Simulation summary

HfCoGe₂ (P4/nmm) | r²SCAN | nearest-neighbour Co–Ge distance 2.35 Å | Ge–Ge nearest-neighbor distance 2.70 Å | nearest-neighbour Hf–Ge distance 2.81 Å
K₃Cu₈S₆ (C2/m) | r²SCAN | nearest-neighbour Cu–S distance 2.20 Å | nearest-neighbour K–S distance 3.20 Å
ordered K₀.₅Li₀.₅LaBr₄ (P2/m) | r2SCAN+rVV10 | nearest-neighbour Li–Br distance 2.72 Å | nearest-neighbour La–Br distance 2.88 Å | nearest-neighbour K–Br distance 3.18 Å
La₂Ni₂Ga (P4/mbm) | r²SCAN | Ni–Ni nearest-neighbor distance 2.46 Å | nearest-neighbour La–Ni distance 2.83 Å | nearest-neighbour Ni–Ga distance 2.95 Å
KAg₅Cl₆ (C2/m) | r²SCAN | nearest-neighbour Ag–Cl distance 2.63 Å | nearest-neighbour K–Cl distance 3.01 Å
Ba₂Ca₂Mg (I4/mmm) | r²SCAN | nearest-neighbour Ba–Mg distance 3.75 Å | Ca–Ca nearest-neighbor distance 3.85 Å
PbVO₃Cl (Pnma) | r2SCAN+rVV10 | nearest-neighbour V–O distance 1.61 Å | nearest-neighbour Pb–O distance 2.53 Å | nearest-neighbour Pb–Cl distance 2.82 Å
Rb₂CoPdCl₆ (R-3m) | r2SCAN+U | nearest-neighbour Co–Cl distance 2.44 Å | nearest-neighbour Pd–Cl distance 2.52 Å | nearest-neighbour Rb–Cl distance 3.50 Å
BaCaLa (P4/nmm) | r²SCAN | La–La nearest-neighbor distance 3.71 Å | nearest-neighbour Ca–La distance 3.93 Å | Ba–Ba nearest-neighbor distance 4.05 Å
Fr₃InAs₂ (Ibam) | r2SCAN+rVV10 | nearest-neighbour In–As distance 2.75 Å | nearest-neighbour Fr–As distance 3.61 Å
UZrRh₆ (P4/mmm) | r²SCAN | Rh–Rh nearest-neighbor distance 2.75 Å | nearest-neighbour U–Rh distance 2.77 Å | nearest-neighbour Zr–Rh distance 2.79 Å
K₂NaAlAs₂ (Ibam) | r2SCAN+rVV10 | nearest-neighbour Al–As distance 2.53 Å | nearest-neighbour Na–As distance 2.92 Å | nearest-neighbour K–As distance 3.34 Å
Cu₂WTe₄ (I-42m) | r2SCAN+rVV10 | nearest-neighbour Cu–Te distance 2.56 Å | nearest-neighbour W–Te distance 2.57 Å
Eu2GeSe4 (P21) | r2SCAN+rVV10 | nearest-neighbour Ge–Se distance 2.36 Å | nearest-neighbour Eu–Se distance 3.07 Å
YPt2Sn2 (P4/nmm) | r²SCAN | nearest-neighbour Pt–Sn distance 2.56 Å | nearest-neighbour Y–Sn distance 3.35 Å
BaTi₂F₁₀ (C2/c) | r²SCAN | nearest-neighbour Ti–F distance 1.81 Å | nearest-neighbour Ba–F distance 2.74 Å